Calculated properties

At the r²SCAN level, HgMg3O4 (Pmn21) shows a Wulff shape flatness of 1.076, a relative area of the most exposed facet family in the Wulff construction of 21 % and an average surface energy γ_avg of the Wulff particle of 1.26 J/m².
According to r²SCAN, TiCr2 on GaAs(001) has a specific interfacial energy of 0.35 J/m².